Task: estimate the r2SCAN result for LaCmZr2O7 in Imma.
Answer: E_hull 0.0 meV/atom, cohesive energy (E_coh) 7.27 eV/atom, volumetric mass density 7.29 g/cc, net magnetisation 0.00 μB per formula unit and formation energy with SOC -3.723 eV/atom